Simulation summary

Formula; Space group; System; Theory; Result
zinc-blende GaAs; F-43m; Se on As's site next to a vacancy of Ga; DFT (r2SCAN); lowest calculated energy vs. the NN pair (charge -2, separation 4.7 Å) 0.63 eV
diamond cubic elemental silicon; Fd-3m; phosphorus–vacancy pair (P_Si–V_Si); DFT (r2SCAN); "lowest calculated energy vs. the NN pair (charge +1, separation 3.85 Å) 0.68 eV; lowest calculated energy vs. the NN pair (charge +1, separation 4.52 Å) 0.77 eV; lowest calculated energy vs. the NN pair (charge +1, separation 5.45 Å) 0.77 eV"
B4 zinc monoxide; -; pair made of substitutional silver on the zinc site and substitutional tin on the zinc site (Ag_Zn–Sn_Zn); DFT (r2SCAN); lowest calculated energy vs. the NN pair (charge +1, separation 4.56 Å) 0.33 eV
zinc-blende indium monophosphide; -; pair made of substitutional carbon on the phosphorus site and substitutional silicon on the indium site (C_P–Si_In); DFT (r2SCAN); lowest calculated energy vs. the NN pair (charge 0, separation 4.9 Å) 0.27 eV
germanium-I; -; pair made of an indium substitutional and a phosphorus substitutional (In_Ge–P_Ge); DFT (r2SCAN); "lowest calculated energy vs. the NN pair (charge 0, separation 4.01 Å) 0.43 eV; lowest calculated energy vs. the NN pair (charge 0, separation 4.71 Å) 0.53 eV; lowest calculated energy vs. the NN pair (charge 0, separation 5.68 Å) 0.53 eV"
A-type lanthanum sesquioxide; -; pair made of substitutional yttrium on the lanthanum site and substitutional yttrium on the lanthanum site (Y_La–Y_La); DFT (r2SCAN); "lowest calculated energy vs. the NN pair (charge 0, separation 5.45 Å) 0.03 eV; lowest calculated energy vs. the NN pair (charge 0, separation 5.51 Å) 0.05 eV"
monoclinic HfO2; P21/c; Ca on Hf's site next to Y on Hf's site; DFT (r2SCAN); lowest calculated energy vs. the NN pair (charge -3, separation 4.54 Å) -0.13 eV
bixbyite diindium trioxide; Ia-3; pair made of substitutional fluorine on the oxygen site and substitutional hafnium on the indium site (F_O–Hf_In); DFT (r2SCAN); "lowest calculated energy vs. the NN pair (charge +2, separation 3.83 Å) -0.14 eV; lowest calculated energy vs. the NN pair (charge +2, separation 4.03 Å) -0.21 eV; lowest calculated energy vs. the NN pair (charge +2, separation 4.28 Å) -0.23 eV; lowest calculated energy vs. the NN pair (charge +2, separation 4.3 Å) -0.23 eV; lowest calculated energy vs. the NN pair (charge +2, separation 4.31 Å) -0.17 eV; lowest calculated energy vs. the NN pair (charge +2, separation 4.34 Å) -0.15 eV"